Computed values

r2SCAN+rVV10 gives amorphous Sn43Ge29In28 oxide (remark: a learned potential made the glass) a S_vib(300 K) of 2.37 k_B per atom and a zero point energy EZP of 70.0 meV atom⁻¹.